Calculated properties

Formula, Space group, Method, Magnetization M [Bohr magnetons per atom]
bromine pentafluoride, P-1, r2SCAN+rVV10, 0.00